| Formula | Symmetry | Case | Method | Remark | Result |
|---|---|---|---|---|---|
| CuSrSb | P63/mmc, no. 194 | CB electrons | r2SCAN+SOC | The undoped crystal's own electrons and holes change the coefficient by 10 μV/K or more up to 10²⁰ per cm³ at 300 K, up to 10²⁰ at 600 K and up to 10²¹ at 900 K, and the second set's often at heavier doping and lower temperature too. Those values, of which some even have their sign reversed, hang on the overlap, and on giving electrons and holes the same relaxation time. r2SCAN can close a real gap. HSE06 gives these bands a gap of 0.23 eV | Seebeck coefficient (1e+18 cm⁻³ doping, 600 K) 6 μV/K; Seebeck coefficient (1e+20 cm⁻³ doping, 600 K) -124 μV/K; Seebeck coefficient (1e+21 cm⁻³ doping, 600 K) -148 μV/K |
| PtSrGe3 | I4mm, no. 107 | p-type carriers | r2SCAN+SOC | The undoped crystal's own electrons and holes change the coefficient by 10 μV/K or more up to 10²¹ per cm³ at 300 K, up to 10²¹ at 600 K and up to 10²¹ at 900 K, and the second set's often at heavier doping and lower temperature too. Those values, of which some even have their sign reversed, hang on the overlap, and on giving electrons and holes the same relaxation time. HSE06 gives these bands no gap | Seebeck coefficient (1e+18 cm⁻³ doping, 600 K) -7 μV/K; Seebeck coefficient (1e+19 cm⁻³ doping, 600 K) -7 μV/K; Seebeck coefficient (1e+20 cm⁻³ doping, 600 K) -7 μV/K; Seebeck coefficient (1e+21 cm⁻³ doping, 600 K) -6 μV/K |
| WYB4 | Pbam, no. 55 | p-type carriers | HSE06+SOC | - | Seebeck coefficient (1e+18 cm⁻³ doping, 600 K) 96 μV/K; Seebeck coefficient (1e+19 cm⁻³ doping, 600 K) 368 μV/K; Seebeck coefficient (1e+20 cm⁻³ doping, 600 K) 217 μV/K; Seebeck coefficient (1e+21 cm⁻³ doping, 600 K) 70 μV/K |
| VBaN2 | Cmce, no. 64 | p-type carriers | r2SCAN+SOC | The undoped crystal's own electrons and holes change the coefficient by 10 μV/K or more up to 10¹⁸ per cm³ at 300 K, up to 10²⁰ at 600 K and up to 10²¹ at 900 K, and the second set's often at heavier doping and lower temperature too. Those values, of which some even have their sign reversed, hang on the gap, and on giving electrons and holes the same relaxation time. r2SCAN usually makes a gap too narrow | Seebeck coefficient (1e+18 cm⁻³ doping, 600 K) -52 μV/K; Seebeck coefficient (1e+19 cm⁻³ doping, 600 K) 14 μV/K; Seebeck coefficient (1e+20 cm⁻³ doping, 600 K) 237 μV/K; Seebeck coefficient (1e+21 cm⁻³ doping, 600 K) 134 μV/K |
| C6H3KN2O4 | Cc, no. 9 | CB electrons | r2SCAN+SOC | - | Seebeck coefficient (1e+18 cm⁻³ doping, 600 K) -711 μV/K; Seebeck coefficient (1e+19 cm⁻³ doping, 600 K) -512 μV/K; Seebeck coefficient (1e+20 cm⁻³ doping, 600 K) -315 μV/K; Seebeck coefficient (1e+21 cm⁻³ doping, 600 K) -127 μV/K |
| Al2CaSr5O8F2 | Fmm2, no. 42 | p-type carriers | r2SCAN+SOC | - | Seebeck coefficient (1e+18 cm⁻³ doping, 600 K) 756 μV/K; Seebeck coefficient (1e+19 cm⁻³ doping, 600 K) 557 μV/K; Seebeck coefficient (1e+20 cm⁻³ doping, 600 K) 360 μV/K; Seebeck coefficient (1e+21 cm⁻³ doping, 600 K) 166 μV/K |
| Hg5Te4S | R3m | electrons | r2SCAN+SOC | The undoped crystal's own electrons and holes change the coefficient by 10 μV/K or more up to 10¹⁹ per cm³ at 300 K, up to 10²⁰ at 600 K and up to 10²⁰ at 900 K, and the second set's often at heavier doping and lower temperature too. Those values hang on the gap, and on giving electrons and holes the same relaxation time. r2SCAN usually makes a gap too narrow | Seebeck coefficient (1e+19 cm⁻³ doping, 600 K) -40 μV/K; Seebeck coefficient (1e+20 cm⁻³ doping, 600 K) -111 μV/K |
| ZnInGaTe2Se2 | C2 | electrons | HSE06+SOC | - | Seebeck coefficient (1e+18 cm⁻³ doping, 600 K) -443 μV/K; Seebeck coefficient (1e+19 cm⁻³ doping, 600 K) -250 μV/K; Seebeck coefficient (1e+20 cm⁻³ doping, 600 K) -95 μV/K |
| InSiTe3 | C2/m, no. 12 | p-type carriers | r2SCAN+SOC | The undoped crystal's own electrons and holes change the coefficient by 10 μV/K or more up to 10¹⁸ per cm³ at 600 K and up to 10¹⁹ at 900 K, and the second set's often at heavier doping and lower temperature too. Those values, of which some even have their sign reversed, hang on the gap, and on giving electrons and holes the same relaxation time. r2SCAN usually makes a gap too narrow. HSE06 gives these bands a gap of 0.91 eV | Seebeck coefficient (1e+18 cm⁻³ doping, 600 K) 574 μV/K; Seebeck coefficient (1e+19 cm⁻³ doping, 600 K) 410 μV/K; Seebeck coefficient (1e+20 cm⁻³ doping, 600 K) 232 μV/K; Seebeck coefficient (1e+21 cm⁻³ doping, 600 K) 89 μV/K |
| Sr2TiO4 | P21/c | holes | HSE06+SOC | The holes are so heavy that they may hop rather than move in bands, which the calculation assumes | Seebeck coefficient (1e+18 cm⁻³ doping, 600 K) 778 μV/K; Seebeck coefficient (1e+19 cm⁻³ doping, 600 K) 579 μV/K; Seebeck coefficient (1e+20 cm⁻³ doping, 600 K) 381 μV/K; Seebeck coefficient (1e+21 cm⁻³ doping, 600 K) 186 μV/K |
| LaOS | Cmce, no. 64 | CB electrons | r2SCAN+SOC | - | Seebeck coefficient (1e+18 cm⁻³ doping, 600 K) -768 μV/K; Seebeck coefficient (1e+19 cm⁻³ doping, 600 K) -569 μV/K; Seebeck coefficient (1e+20 cm⁻³ doping, 600 K) -371 μV/K; Seebeck coefficient (1e+21 cm⁻³ doping, 600 K) -175 μV/K |
| BaSb2F12 | P-1 | electrons | r2SCAN+SOC | - | Seebeck coefficient (1e+18 cm⁻³ doping, 600 K) -555 μV/K; Seebeck coefficient (1e+19 cm⁻³ doping, 600 K) -358 μV/K; Seebeck coefficient (1e+20 cm⁻³ doping, 600 K) -173 μV/K; Seebeck coefficient (1e+21 cm⁻³ doping, 600 K) -42 μV/K |
| WO5Te | Cc, no. 9 | CB electrons | r2SCAN+SOC | - | Seebeck coefficient (1e+18 cm⁻³ doping, 600 K) -780 μV/K; Seebeck coefficient (1e+19 cm⁻³ doping, 600 K) -582 μV/K; Seebeck coefficient (1e+20 cm⁻³ doping, 600 K) -384 μV/K; Seebeck coefficient (1e+21 cm⁻³ doping, 600 K) -189 μV/K |
| copper aluminium ditelluride (CuAlTe2) | I-42d, no. 122 | p-type carriers | HSE06+SOC | - | Seebeck coefficient (1e+18 cm⁻³ doping, 600 K) 557 μV/K; Seebeck coefficient (1e+19 cm⁻³ doping, 600 K) 361 μV/K; Seebeck coefficient (1e+20 cm⁻³ doping, 600 K) 181 μV/K; Seebeck coefficient (1e+21 cm⁻³ doping, 600 K) 67 μV/K |
| Na2BO2(OH) | Pnma | holes | r2SCAN+SOC | - | Seebeck coefficient (1e+18 cm⁻³ doping, 600 K) 795 μV/K; Seebeck coefficient (1e+19 cm⁻³ doping, 600 K) 597 μV/K; Seebeck coefficient (1e+20 cm⁻³ doping, 600 K) 399 μV/K; Seebeck coefficient (1e+21 cm⁻³ doping, 600 K) 202 μV/K |
| Zn2SiO5 | Imm2, no. 44 | p-type carriers | r2SCAN+SOC | The holes are so heavy that they may hop rather than move in bands, which the calculation assumes | Seebeck coefficient (1e+18 cm⁻³ doping, 600 K) 792 μV/K; Seebeck coefficient (1e+19 cm⁻³ doping, 600 K) 594 μV/K; Seebeck coefficient (1e+20 cm⁻³ doping, 600 K) 395 μV/K; Seebeck coefficient (1e+21 cm⁻³ doping, 600 K) 189 μV/K |
| praseodymium orthoniobate (PrNbO4) | C2/c, no. 15 | CB electrons | HSE06 | - | Seebeck coefficient (1e+18 cm⁻³ doping, 600 K) -699 μV/K; Seebeck coefficient (1e+19 cm⁻³ doping, 600 K) -501 μV/K; Seebeck coefficient (1e+20 cm⁻³ doping, 600 K) -312 μV/K; Seebeck coefficient (1e+21 cm⁻³ doping, 600 K) -153 μV/K |
| Al3O7P | R3m, no. 160 | CB electrons | r2SCAN+SOC | - | Seebeck coefficient (1e+18 cm⁻³ doping, 600 K) -477 μV/K; Seebeck coefficient (1e+19 cm⁻³ doping, 600 K) -282 μV/K; Seebeck coefficient (1e+20 cm⁻³ doping, 600 K) -112 μV/K |
| AgCuS | Cmcm | electrons | r2SCAN+SOC | The undoped crystal's own electrons and holes change the coefficient by 10 μV/K or more up to 10¹⁹ per cm³ at 600 K and up to 10¹⁹ at 900 K, and the second set's often at heavier doping and lower temperature too. Those values hang on the gap, and on giving electrons and holes the same relaxation time. r2SCAN usually makes a gap too narrow. HSE06 gives these bands a gap of 1.04 eV | Seebeck coefficient (1e+18 cm⁻³ doping, 600 K) -216 μV/K; Seebeck coefficient (1e+19 cm⁻³ doping, 600 K) -439 μV/K; Seebeck coefficient (1e+20 cm⁻³ doping, 600 K) -273 μV/K; Seebeck coefficient (1e+21 cm⁻³ doping, 600 K) -102 μV/K |
| potassium orthotungstate (K2WO4) | C2/m, no. 12 | CB electrons | HSE06+SOC | - | Seebeck coefficient (1e+18 cm⁻³ doping, 600 K) -520 μV/K; Seebeck coefficient (1e+19 cm⁻³ doping, 600 K) -324 μV/K; Seebeck coefficient (1e+20 cm⁻³ doping, 600 K) -146 μV/K; Seebeck coefficient (1e+21 cm⁻³ doping, 600 K) -43 μV/K |
| RbGeCl3 | P21/m | holes | r2SCAN+SOC | - | Seebeck coefficient (1e+18 cm⁻³ doping, 600 K) 762 μV/K; Seebeck coefficient (1e+19 cm⁻³ doping, 600 K) 564 μV/K; Seebeck coefficient (1e+20 cm⁻³ doping, 600 K) 366 μV/K; Seebeck coefficient (1e+21 cm⁻³ doping, 600 K) 168 μV/K |
| SrPO3F | P21/c | electrons | r2SCAN+SOC | - | Seebeck coefficient (1e+18 cm⁻³ doping, 600 K) -492 μV/K; Seebeck coefficient (1e+19 cm⁻³ doping, 600 K) -296 μV/K; Seebeck coefficient (1e+20 cm⁻³ doping, 600 K) -122 μV/K |
| SnGeS3 | P21/c, no. 14 | p-type carriers | HSE06+SOC | - | Seebeck coefficient (1e+18 cm⁻³ doping, 600 K) 555 μV/K; Seebeck coefficient (1e+19 cm⁻³ doping, 600 K) 359 μV/K; Seebeck coefficient (1e+20 cm⁻³ doping, 600 K) 176 μV/K; Seebeck coefficient (1e+21 cm⁻³ doping, 600 K) 73 μV/K |
| Bi2Pt3Se2 | I213, no. 199 | CB electrons | HSE06+SOC | - | Seebeck coefficient (1e+18 cm⁻³ doping, 600 K) -10 μV/K; Seebeck coefficient (1e+19 cm⁻³ doping, 600 K) -10 μV/K; Seebeck coefficient (1e+20 cm⁻³ doping, 600 K) -10 μV/K; Seebeck coefficient (1e+21 cm⁻³ doping, 600 K) -5 μV/K |
| AuLaBa2O6 | Fm-3m, no. 225 | CB electrons | r2SCAN+SOC | - | Seebeck coefficient (1e+18 cm⁻³ doping, 600 K) -687 μV/K; Seebeck coefficient (1e+19 cm⁻³ doping, 600 K) -488 μV/K; Seebeck coefficient (1e+20 cm⁻³ doping, 600 K) -290 μV/K; Seebeck coefficient (1e+21 cm⁻³ doping, 600 K) -98 μV/K |
| bismuth diselenide (BiSe2) | C2/m, no. 12 | CB electrons | HSE06+SOC | - | Seebeck coefficient (1e+18 cm⁻³ doping, 600 K) -469 μV/K; Seebeck coefficient (1e+19 cm⁻³ doping, 600 K) -286 μV/K; Seebeck coefficient (1e+20 cm⁻³ doping, 600 K) -164 μV/K; Seebeck coefficient (1e+21 cm⁻³ doping, 600 K) -56 μV/K |
| MgCu2SiS4 | I-42m, no. 121 | p-type carriers | r2SCAN+SOC | - | Seebeck coefficient (1e+18 cm⁻³ doping, 600 K) 736 μV/K; Seebeck coefficient (1e+19 cm⁻³ doping, 600 K) 538 μV/K; Seebeck coefficient (1e+20 cm⁻³ doping, 600 K) 346 μV/K; Seebeck coefficient (1e+21 cm⁻³ doping, 600 K) 183 μV/K |
| distrontium stannate (Sr2SnO4) | P42/ncm, no. 138 | CB electrons | r2SCAN+SOC | - | Seebeck coefficient (1e+18 cm⁻³ doping, 600 K) -468 μV/K; Seebeck coefficient (1e+19 cm⁻³ doping, 600 K) -273 μV/K; Seebeck coefficient (1e+20 cm⁻³ doping, 600 K) -107 μV/K |
| praseodymium oxytelluride (Pr2O2Te) | I4/mmm, no. 139 | p-type carriers | r2SCAN+SOC | - | Seebeck coefficient (1e+18 cm⁻³ doping, 600 K) 717 μV/K; Seebeck coefficient (1e+19 cm⁻³ doping, 600 K) 520 μV/K; Seebeck coefficient (1e+20 cm⁻³ doping, 600 K) 326 μV/K; Seebeck coefficient (1e+21 cm⁻³ doping, 600 K) 143 μV/K |
| Ag2Y2Te3Se | Cm, no. 8 | CB electrons | HSE06+SOC | - | Seebeck coefficient (1e+18 cm⁻³ doping, 600 K) -578 μV/K; Seebeck coefficient (1e+19 cm⁻³ doping, 600 K) -380 μV/K; Seebeck coefficient (1e+20 cm⁻³ doping, 600 K) -188 μV/K; Seebeck coefficient (1e+21 cm⁻³ doping, 600 K) -77 μV/K |
| SbF5 | C2/c | electrons | HSE06+SOC | - | Seebeck coefficient (1e+18 cm⁻³ doping, 600 K) -560 μV/K; Seebeck coefficient (1e+19 cm⁻³ doping, 600 K) -363 μV/K; Seebeck coefficient (1e+20 cm⁻³ doping, 600 K) -177 μV/K; Seebeck coefficient (1e+21 cm⁻³ doping, 600 K) -55 μV/K |
| Mg2Ge3O8 | C2/m, no. 12 | CB electrons | r2SCAN+SOC | - | Seebeck coefficient (1e+18 cm⁻³ doping, 600 K) -449 μV/K; Seebeck coefficient (1e+19 cm⁻³ doping, 600 K) -255 μV/K; Seebeck coefficient (1e+20 cm⁻³ doping, 600 K) -94 μV/K |